Calculated properties

r2SCAN shifted to the HSE06 gap run on Hf2ON2 (P1) finished: n(589 nm) at 45° from c = 2.56, refractive index at 589 nm in a direction 25° from the b axis = 2.57, n(589 nm) at 17° from the a axis = 2.58
r2SCAN+U shifted to the HSE06 gap run on Cs2LiTi3F12 (No. 166) finished: ordinary index n_o at 589 nm (E ⊥ c) = 1.50, refractive index at 589 nm for light polarized along c = 1.55
r2SCAN shifted to the HSE06 gap run on HgPdP2O7 (No. 15) finished: refractive index for 589 nm light polarised parallel to the b-axis = 1.78, n(589 nm) at 35° from the a axis = 1.81, n(589 nm) at 46° from c = 1.86
r2SCAN shifted to the HSE06 gap run on Mg2(SO3)(SO4) (No. 2) finished: refractive index at 589 nm in a direction 26° from the b axis = 1.56, n(589 nm) at 23° from c = 1.63, n(589 nm) at 28° from the a axis = 1.65
r2SCAN shifted to the HSE06 gap run on FrAg3F6 (No. 1) finished: refractive index at 589 nm in a direction 46° from the b axis = 2.16, n(589 nm) at 46° from c = 2.46, n(589 nm) at 44° from the a axis = 3.83
r2SCAN+rVV10 shifted to the HSE06 gap run on Na3CeSc3Se8 (No. 166) finished: ordinary index n_o at 589 nm (E ⊥ c) = 3.00, refractive index at 589 nm for light polarized along c = 2.51
r2SCAN shifted to the HSE06 gap run on RbNaTcF6 (No. 163) finished: ordinary index n_o at 589 nm (E ⊥ c) = 1.45, refractive index at 589 nm for light polarized along c = 1.44
r2SCAN+rVV10 shifted to the HSE06 gap run on Cu2MoSe4 (I-42m) finished: ordinary index n_o at 589 nm (E ⊥ c) = 4.26, refractive index at 589 nm for light polarized along c = 4.11
r2SCAN+rVV10 shifted to the HSE06 gap run on Na2DyTmTe4 (No. 10) finished: index of refraction at 589 nm for light polarized perpendicular to the ab-plane = 2.73, refractive index for 589 nm light polarised parallel to the b-axis = 3.04, refractive index n_a at 589 nm = 3.04
r2SCAN shifted to the HSE06 gap run on Na4Dy3PuS8 (No. 166) finished: ordinary index n_o at 589 nm (E ⊥ c) = 2.33, refractive index at 589 nm for light polarized along c = 2.14
r2SCAN+U shifted to the HSE06 gap run on CsRb2MnO4 (No. 121) finished: ordinary index n_o at 589 nm (E ⊥ c) = 1.79, refractive index at 589 nm for light polarized along c = 1.77
r2SCAN+rVV10 shifted to the HSE06 gap run on Cs3Ca2CuCl9 (C2/m) finished: refractive index at 589 nm in a direction 3° from the b axis = 1.71, n(589 nm) at 32° from c = 1.72, n(589 nm) at 33° from the a axis = 1.75